Calculated properties

[PBEsol+DMFT] antiperovskite ZnCo3C: coefficient of the T-linear term in the electronic heat capacity = 23.835 mJ/(mol K²)